Computed values

tetragonal yttrium rhodium zinc silicide YRhZnSi (P4/nmm) | DFT-r2SCAN | magnetic moment per formula unit 0.00 μB
rhombohedral Ge4As2Te7 (R-3m) | r2SCAN+rVV10 | magnetic moment per formula unit 0.00 μB